DFT results

We ran r2SCAN on orthorhombic TaW2 (space group #69) and found that its lowest plasma frequency ω_p along any direction is 6.58 eV, its plasma frequency maximized over polarization directions is 7.18 eV, its plasma energy along the a direction is 7.18 eV, its plasma frequency for light polarized along b is 6.97 eV, its ħω_p,c is 6.58 eV and its RMS Fermi velocity v_F,rms is 8.57 10⁵ m/s.